{"formula": "CrF₃", "sg": "No. 167", "xc": "PBE0", "unit-cell volume (hexagonal axes) [Å³]": 298.8, "number of formula units Z": 6}
{"formula": "Sc₂GaN₃", "sg": "No. 139", "xc": "GGA-PBEsol", "cell volume V (12 atoms) [Å³]": 128.5}
{"formula": "Hf₂MnNi₃", "sg": "No. 166", "xc": "PET-OMat-S (machine-learned potential)", "volume of the unit cell (hexagonal axes, Z = 3) [Å³]": 254.8}
{"formula": "CuNi₃In₄", "sg": "No. 229", "xc": "GGA-PBEsol", "volume of the conventional unit cell [Å³]": 243.1, "number of atoms in the cell": 16}
{"formula": "CdHgTe₂", "sg": "No. 115", "xc": "Stillinger-Weber (force field)", "unit cell volume [Å³]": 135.4, "number of formula units Z": 1}
{"formula": "cubic Rb₂SiF₆", "xc": "GGA-PBEsol", "unit cell volume [Å³]": 592.5, "number of formula units Z": 4}
{"formula": "Cs₂RbAu₇", "sg": "No. 65", "xc": "r²SCAN", "unit-cell volume (20 atoms) [Å³]": 567.2}
{"formula": "Ru₂Ir₄CoCu", "sg": "No. 21", "xc": "GGA-PBEsol", "cell volume [Å³]": 209.9, "number of atoms in the cell": 16}
{"formula": "CsNaCuS3", "sg": "C2", "xc": "r²SCAN", "unit cell volume (Z = 4) [Å³]": 740.6}
{"formula": "RuVCN", "sg": "No. 156", "xc": "SevenNet-l3i5 (machine-learned potential)", "volume of the conventional unit cell [Å³]": 77.83, "number of atoms in the cell": 8, "volume per atom [Å³]": 9.729}
{"formula": "double perovskite Sr₂MgUO₆", "xc": "HSE", "unit cell volume (Z = 2) [Å³]": 274.4, "volume per atom [Å³]": 13.72}
{"formula": "CaSn₃Se₄", "sg": "No. 65", "xc": "r²SCAN", "unit cell volume (16 atoms) [Å³]": 436.1}
{"formula": "Cs₃OI", "sg": "No. 221", "xc": "SevenNet-0 (machine-learned potential)", "volume of the conventional unit cell (Z = 1) [Å³]": 208.0}
{"formula": "CsAlSbH", "sg": "R3m", "xc": "GGA-PBEsol", "conventional cell volume (hexagonal axes) [Å³]": 341.2, "number of atoms in the cell": 12}
{"formula": "SrCaGe₄O₁₀", "sg": "No. 1", "xc": "DFT-LDA", "unit-cell volume (16 atoms) [Å³]": 182.1}
{"formula": "Ba₂Sr₂SiGe", "sg": "No. 115", "xc": "GGA-PBEsol", "cell volume [Å³]": 233.2, "number of formula units Z": 1, "volume per atom [Å³]": 38.86}
{"formula": "MgCdSeTe", "sg": "No. 160", "xc": "PET-OMat-S (machine-learned potential)", "unit-cell volume (hexagonal axes) [Å³]": 379.6, "number of atoms in the cell": 12}
{"formula": "RbSbO2", "sg": "C2/c", "xc": "MACE-MPA-0 (machine-learned potential)", "unit cell volume (Z = 4) [Å³]": 356.1}
{"formula": "brownmillerite Sr₂In₂O₅", "sg": "No. 46", "xc": "PET-OMAD-S (machine-learned potential)", "unit-cell volume [Å³]": 556.3, "number of atoms in the cell": 36}
{"formula": "YNiC₂", "sg": "No. 38", "xc": "PBE+D3", "unit cell volume (8 atoms) [Å³]": 95.28, "volume per atom [Å³]": 11.91}
{"formula": "HfZrN₂", "sg": "No. 187", "xc": "r²SCAN", "unit cell volume [Å³]": 47.34, "number of formula units Z": 1}
{"formula": "Mn₂Ni₃AlS₈", "sg": "No. 166", "xc": "GGA-PBEsol", "unit cell volume (hexagonal axes) [Å³]": 651.2, "number of formula units Z": 3, "volume per atom [Å³]": 15.51}
{"formula": "WPt₂", "sg": "No. 71", "xc": "EAM (force field)", "volume of the conventional unit cell [Å³]": 96.48, "number of formula units Z": 2}
{"formula": "ZrLiSi", "sg": "No. 187", "xc": "AM05", "cell volume [Å³]": 47.23, "number of formula units Z": 1, "volume per atom [Å³]": 15.74}